{"formula": "Rb₂Na₂HgAs₂", "sg": "R3̄m", "xc": "mBEEF", "effective mass of electrons [m0]": 0.29}
{"formula": "Ac₂TcO₅", "sg": "I4/m", "xc": "r²SCAN", "effective mass of electrons [m0]": 7.70}
{"formula": "Rb₂AgCuCl₄", "sg": "Fddd", "xc": "r²SCAN+rVV10", "effective mass of electrons [m0]": 0.45}
{"formula": "La₂WO₆", "sg": "C2/c", "xc": "r²SCAN", "effective mass of electrons [m0]": 4.70}
{"formula": "ordered NaSe₀.₇₅S₀.₂₅", "sg": "P3m1", "xc": "r²SCAN", "effective mass of electrons [m0]": 0.43}
{"formula": "Li2SiSeO6", "sg": "R3", "case": "on the lattice of Li2SiTeO6", "xc": "mBEEF", "effective mass of electrons [m0]": 0.80}
{"formula": "C₁₅H₂₀N₂O₃", "sg": "Cc", "xc": "r²SCAN+rVV10", "effective mass of electrons [m0]": 8.90}
{"formula": "Li₂CuPdF₆", "sg": "P1", "xc": "r²SCAN", "effective mass of electrons [m0]": 7.80}